- InHgSbSe (space group R3m, no. 160): r2SCAN (remark: doubtful: differences from other cells or methods may come from unequal k-meshes, smearings or other settings) mean linear thermal expansivity at 300 K 10.40 ppm/°C, linear thermal expansion coefficient perpendicular to the c axis at 300 K 12.50 ppm/°C, c-axis coefficient of thermal expansion (CTE) at 300 K 6.208 ppm/°C, Gruneisen gamma at 300 K 1.022
- PdTe₂ (palladium ditelluride) (space group Pa3̄, no. 205): r2SCAN (remark: doubtful: the k-mesh, or the interpolation on it, may be too coarse) mean linear thermal expansivity at 300 K 11.79 ppm/°C, Gruneisen gamma at 300 K 1.627 [experiment: PdTe2 (Cd(OH)2 (C6) type, P-3m1): linear thermal expansion coefficient = 12 10⁻⁶/K (along a, 293 to 847 K, high-temperature X-ray diffraction)]